Computed values

We ran r2SCAN+rVV10 on AuBr (aurous bromide) in P4$_{2}$/ncm, #138 and found that its total magnetic moment is 0.00 μB/formula unit.
We ran r2SCAN+U on iron ludwigite (Fe$_{3}$O$_{2}$(BO$_{3}$)) in Pbam, #55 and found that its total magnetic moment is 0.00 μB/formula unit.
When NiAs-type cobalt monoantimonide is calculated with PBEsol, the total magnetic moment is 0.00 μB/formula unit.
When NaSrPO$_{4}$ in C2/m, #12 is calculated with r2SCAN+rVV10, the total magnetic moment is 0.00 μB/formula unit.